When ZnGeN2 (R-3m) ((0001) in-plane biaxial strain of -1.2%) is calculated with RPBE, the me* is 0.38 mₑ.
We ran DFT-PBEsol on γ-HMnO2 (P21/c) and found that its directionally averaged hole effective mass (harmonic mean) is 1.684 mₑ and its maximum local spin moment is 3.455 μ_B.
We ran DFT-r2SCAN on BiRb2F5 (P4mm) and found that its maximum eigenvalue of the hole effective-mass tensor is 9.87 mₑ, its splitting between the top two valence bands at the VBM is 1.98 eV, its minimum CB to CB+1 separation ΔE_min around the CBM is 0.75 eV, its smallest energy separation to the next band among states near the valence band maximum is 1.78 eV, its heavier-carrier mean m* is 2.17 mₑ and its average effective mass m* of the heavier charge carrier relative to that of the lighter one is 2.77.
We ran r2SCAN+rVV10 on CuBa2SbI2 (R3m) and found that its formation enthalpy is -1.38 eV atom⁻¹.
When neutral V(P) in half-Heusler ZnLiP (24-atom simulation cell) is calculated with DFT-PBEsol (remark: doubtful), the total spin moment ms of the cell is 0.155 μ_B and the maximum local spin moment is 0.008 μ_B.
We ran DFT-HSE06 on half-Heusler CoZrSb (F-43m) and found that its theoretical energy gap is 1.57 eV.
When K2Ge2O5 (R3) is calculated with DD-RSH-CAM with spin-orbit coupling, the theoretical energy gap is 7.20 eV.
We ran PBEsol with the coupling to phonons on In3Se4 (R-3m) and found that its Sommerfeld constant γ is 3.79 mJ/(mol K²).
When MnSrCl4 (I41/a) is calculated with r2SCAN+U+rVV10, the largest atom-resolved magnetic moment is 4.38 μ_B, the magnetisation μ0M is 0.00 T and the energy gain of the FM state over the most stable alternative spin configuration is -2 meV per magnetic atom.
When the (100) surface of Si2C (Imm2) (8.1 Å slab) is calculated with DFT-PBEsol, the valence band maximum below the vacuum level is 5.10 eV.
We ran DFT-PBEsol on MgZnSSe (P3m1) and found that its lowest q = 0 optical phonon frequency ν_opt (minus sign if imaginary) is 58.79 1/cm, its average lattice thermal conductivity at room temperature is 10.70 W/m·K, its κL perpendicular to c at room temperature is 11.10 W/m·K, its phonon thermal conductivity along the c-axis at room temperature is 9.886 W/m·K and its directionally averaged lattice thermal conductivity at room temperature without isotope scattering is 11.33 W/m·K.
We ran PBEsol on SiC: 4H-SiC with 1 B, 2 C and 1 O added, and 1 Si removed, in charge state −1, structure 1d2c47 and found that its E_rel (start = 0) is 1.07 eV.
We ran r2SCAN+rVV10 on LaBr3(ClO2)2 (P2/m) and found that its crystal density is 3.58 g cm⁻³, its energy above the lowest-energy combination of other phases is 422 meV per atom and its crystal binding energy relative to isolated atoms is 2.98 eV atom⁻¹.
We ran r2SCAN+rVV10 on LaCuTe2 (P3m1) and found that its crystal density is 6.29 g cm⁻³, its energy above the lowest-energy combination of other phases is 116 meV per atom and its crystal binding energy relative to isolated atoms is 4.46 eV atom⁻¹.
We ran DFT-PBEsol on Ge2Si (I41/amd) (+3% biaxial strain in the (001) plane) (remark: without LO-TO splitting) and found that its maximum zone-center phonon frequency (no LO-TO splitting) is 382 1/cm.
When VWC2 (P-6m2) is calculated with PET-OMAD-S (machine-learned potential), the lowest q = 0 optical phonon frequency ν_opt (minus sign if imaginary) is 222.8 1/cm.